DFT results

[DFT (r2SCAN)] Ba3P14 (P21/c): mean polar LO phonon energy = 14 meV
[r²SCAN+rVV10 and r²SCAN] PdSeO3 (P21/m): mean polar LO phonon energy = 60 meV
[DFT (r2SCAN)] Be2GeSiAs4 (I-4): mean polar LO phonon energy = 43 meV
[DFT (r2SCAN)] SnSrBa (Pnma): mean polar LO phonon energy = 13 meV
[DFT (r2SCAN)] MgCd2O3 (Cc): mean polar LO phonon energy = 60 meV
[r²SCAN+rVV10 and r²SCAN] AlPS4 (I222): mean polar LO phonon energy = 57 meV
[r²SCAN+rVV10 and r²SCAN] SnPbTe2 (R-3m): mean polar LO phonon energy = 15 meV
[DFT (r2SCAN)] Cu2C5NH4SBr (Pc): mean polar LO phonon energy = 18 meV